Crystal & Symmetry & Method & Remark & Result & lab value \\
\hline
amorphous In42Ga28Sn19Zn11 oxide & - & r²SCAN+rVV10 & a learned potential made the glass & mass per unit volume 6.309 g cm⁻³; modulus of elasticity in tension 111.666 GPa; average coordination number of the cations 5.246; average bond length 2.063 Å; energy of formation ΔE$_{f}$ -1.821 eV atom⁻¹ & - \\
amorphous Al43Si38Zr10B9 oxynitride with 16% N & - & r²SCAN+rVV10 & a learned potential made the glass & volumetric mass density 3.04 g cm⁻³ & - \\
trigonal Ge$_{2}$Te$_{3}$ & P$\bar{3}$1m, #162 & r²SCAN+rVV10 & - & crystal density 5.95 g cm⁻³; E$_{hull}$ (compound itself excluded from the hull) 19 meV atom⁻¹; cohesion energy 3.16 eV atom⁻¹; N(E$_{F}$) 0.39 per eV per atom & - \\
tetragonal Sc-Ir-Hg compound Sc$_{4}$Ir$_{3}$Hg$_{3}$ & P4/mmm, #123 & r²SCAN & - & crystal density 11.94 g cm⁻³; E$_{hull}$ (compound itself excluded from the hull) 14 meV atom⁻¹; cohesion energy 4.66 eV atom⁻¹; N(E$_{F}$) 0.27 per eV per atom & - \\
cubic titanium iron cobalt germanide (TiFeCoGe) & F$\bar{4}$3m, #216 & r²SCAN & - & crystal density 7.98 g cm⁻³; E$_{hull}$ (compound itself excluded from the hull) 82 meV atom⁻¹; cohesion energy 4.87 eV atom⁻¹; N(E$_{F}$) 0.27 per eV per atom & - \\
amorphous La60Ti25Zr10Si5 oxide & - & r²SCAN+rVV10 & a learned potential made the glass & volumetric mass density 5.59 g cm⁻³ & - \\
monoclinic erbium bismuth chloride (ErBiCl$_{6}$) & C2, #5 & r²SCAN+rVV10 & - & crystal density 4.08 g cm⁻³; E$_{hull}$ (compound itself excluded from the hull) 18 meV atom⁻¹ & - \\
orthorhombic Ag$_{2}$Ba$_{2}$S$_{4}$Sc$_{2}$SeTe & Amm2, #38 & r²SCAN & - & crystal density 5.000 g cm⁻³; average nearest-neighbor distance 2.674 Å; unit-cell parameter a 10.51 Å; length of lattice vector b 4.067 Å; c lattice constant 14.22 Å; average distance from Se to its 4 nearest neighbors 2.705 Å & - \\
monoclinic O$_{14}$S$_{2}$Sb$_{2}$Te & C2/m, #12 & r²SCAN+rVV10 & - & crystal density 4.23 g cm⁻³; E$_{hull}$ (compound itself excluded from the hull) -13 meV atom⁻¹; cohesion energy 4.13 eV atom⁻¹ & - \\
monoclinic Se$_{2}$TeZr & P2$_{1}$/m, #11 & r²SCAN+rVV10 & - & crystal density 5.16 g cm⁻³; E$_{hull}$ (compound itself excluded from the hull) 102 meV atom⁻¹; cohesion energy 4.55 eV atom⁻¹ & - \\
(Si$_{0.89}$Zr$_{0.11}$)O$_{2}$ glass & - & r²SCAN+rVV10 & a learned potential made the glass & mass per unit volume 2.481 g cm⁻³; modulus of elasticity in tension 65.112 GPa; average coordination number of the cations 4.105; average bond length 1.669 Å; energy of formation ΔE$_{f}$ -3.026 eV atom⁻¹ & - \\
amorphous Ta31Ge30Si24Nb15 oxide & - & r²SCAN+rVV10 & a learned potential made the glass; the cells have voids & volumetric mass density 4.61 g cm⁻³ & - \\
monoclinic lanthanum gold oxide (LaAu$_{3}$O$_{6}$) & C2/c, #15 & r²SCAN & - & crystal density 9.40 g cm⁻³; E$_{hull}$ (compound itself excluded from the hull) -19 meV atom⁻¹; cohesion energy 4.26 eV atom⁻¹ & - \\
Mg4ZnSe5 & R3m & r²SCAN+rVV10 & - & crystal density 3.67 g cm⁻³; E$_{hull}$ (compound itself excluded from the hull) 26 meV atom⁻¹; cohesion energy 3.56 eV atom⁻¹ & - \\
ScCl3 & C2/m & r²SCAN+rVV10 & - & crystal density 2.44 g cm⁻³; E$_{hull}$ (compound itself excluded from the hull) -740 meV atom⁻¹; cohesion energy 4.55 eV atom⁻¹ & ScCl3 (D0_5 type, R-3): density 2.39 g/cm³; ScCl3 (R-3): cohesive energy 4.45 eV per atom (heats of formation) \\
cobalt-boron glass (65 at.% Co and 35 at.% B) & - & r²SCAN & a learned potential made the glass & mass per unit volume 7.928 g cm⁻³; average coordination number 11.86; average bond length 2.325 Å; energy of formation ΔE$_{f}$ -0.035 eV atom⁻¹ & - \\